First-principles data

When Fm-3m Au(111) on P212121 As2O5(101) is calculated with r2SCAN+rVV10 with HSE06 band edges (remark: this method failed a lab check: a barrier's change between two metals on one substrate), the n-type SBH is 0.970 eV and the p-type SBH is 2.82 eV.
When the tetragonal ZrSiS(001)/α-CdP2(100) contact is calculated with r2SCAN+rVV10 with HSE06 band edges (remark: this method failed a lab check: a barrier's change between two metals on one substrate), the n-type SBH is 1.68 eV and the p-type SBH is 0.44 eV.
When Os on top of H-terminated diamond(001) is calculated with r2SCAN with HSE06 band edges (remark: this method failed its lab check), the n-type SBH is 4.91 eV and the p-type SBH is 0.39 eV.
We ran r2SCAN with HSE06 band edges on NbC on top of AlN(0001) (remark: this method failed its lab check) and found that its n-type SBH is 2.01 eV and its p-type SBH is 3.60 eV.
When monolayer MoTe2 on Cd(0001) is calculated with r2SCAN+rVV10 with HSE06 band edges (remark: this method failed a lab check: a barrier's change between two contacts, against spectra), the n-type SBH is 0.347 eV and the p-type SBH is 1.03 eV.
We ran r2SCAN+rVV10 with HSE06 band edges on the hexagonal Sc5Si3(10-10)/tetragonal AlInP2(100) [zincblende (110)] contact (remark: this method failed a lab check: a barrier's change between two metals on one substrate) and found that its n-type SBH is 0.74 eV and its p-type SBH is 1.45 eV.
We ran r2SCAN with HSE06 band edges on Ca5Si3 on top of Si(111), with In segregation (remark: this method failed its lab check) and found that its n-type SBH is 0.68 eV and its p-type SBH is 0.44 eV.
We ran r2SCAN with HSE06 band edges on Ni3Si on Si(110), with segregated Al (remark: this method failed its lab check) and found that its n-type SBH is 0.50 eV and its p-type SBH is 0.62 eV.
We ran r2SCAN+rVV10 with HSE06 band edges on Ru(0001)/ML MoSe2 (remark: this method failed a lab check: a barrier's change between two contacts, against spectra) and found that its n-type SBH is 0.816 eV and its p-type SBH is 0.989 eV.
When the bcc Nb(110)/rhombohedral B6As(01-12) contact is calculated with r2SCAN+rVV10 with HSE06 band edges (remark: this method failed a lab check: a barrier's change between two metals on one substrate), the n-type SBH is 1.18 eV and the p-type SBH is 2.21 eV.
We ran r2SCAN+rVV10 with HSE06 band edges on the hexagonal WN(0001)/α-SeO2(100) contact (remark: this method failed a lab check: a barrier's change between two metals on one substrate) and found that its n-type SBH is 2.51 eV and its p-type SBH is 2.51 eV.
We ran r2SCAN+rVV10 with HSE06 band edges on an Ir(111)/Al2O3(01−12) (corundum structure) stack and found that its n-type SBH is 4.56 eV.
When ErSb on top of β-Ga2O3(100) is calculated with r2SCAN with HSE06 band edges (remark: this method failed its lab check; 4f levels left out), the n-type SBH is 0.20 eV and the p-type SBH is 3.98 eV.
We ran r2SCAN+rVV10 with HSE06 band edges on the trigonal ZrTe2(0001)/trigonal La2O3(0001) contact (remark: this method failed a lab check: a barrier's change between two metals on one substrate) and found that its n-type SBH is 3.86 eV and its p-type SBH is 1.41 eV.
We ran r2SCAN with HSE06 band edges on Ca on top of CdSe(000-1) (remark: this method failed a lab check: a barrier's change between two contacts on one III–V crystal; this method failed a lab check: a barrier's change between two nitrides or other such compounds on Si or Ge) and found that its n-type SBH is 0.20 eV and its p-type SBH is 1.22 eV.
When the hexagonal MoN(11-20)/antifluorite Li2O(111) contact is calculated with r2SCAN+rVV10 with HSE06 band edges (remark: this method failed a lab check: a barrier's change between two metals on one substrate), the n-type SBH is 2.76 eV and the p-type SBH is 3.90 eV.
We ran r2SCAN+rVV10 with HSE06 band edges on a Ti(0001)/ZnF2(100) (rutile structure) stack (remark: the interface didn't stay intact) and found that its n-type SBH is 1.20 eV.
When monolayer HfS2 on Pt(100) is calculated with r2SCAN+rVV10 with HSE06 band edges (remark: the sheet didn't stay whole; this method failed a lab check: a barrier's change between two contacts, against spectra), the n-type SBH is 0.726 eV and the p-type SBH is 1.327 eV.
When GaN covered by a-P0.9Y0.1O2.4 is calculated with r2SCAN with hybrid band edges (remark: a learned potential made the glass; this method failed a lab check: barrier for electrons), the electron barrier height is 4.831 eV.
When a CuPd(110)/LaAlO3(10−14) (rhombohedral perovskite structure) stack is calculated with r2SCAN+rVV10 with HSE06 band edges, the n-type SBH is 1.91 eV.
When the hexagonal Ti2AlC(0001)/orthorhombic GeS(100) contact is calculated with r2SCAN+rVV10 with HSE06 band edges (remark: this method failed a lab check: a barrier's change between two metals on one substrate), the n-type SBH is 0.35 eV and the p-type SBH is 1.34 eV.
We ran r2SCAN+rVV10 with HSE06 band edges on Fd-3m HfMo2(111) on P42/mnm GeO2(101) (remark: this method failed a lab check: a barrier's change between two metals on one substrate) and found that its n-type SBH is 0.23 eV and its p-type SBH is 3.52 eV.
When TiAl(101) on LaOBr(001) (matlockite structure) is calculated with r2SCAN+rVV10 with HSE06 band edges, the n-type SBH is 1.26 eV.
We ran r2SCAN with HSE06 band edges on Zr5Ge3 on ZnTe(001) (remark: this method failed its lab check) and found that its n-type SBH is 1.48 eV and its p-type SBH is 0.48 eV.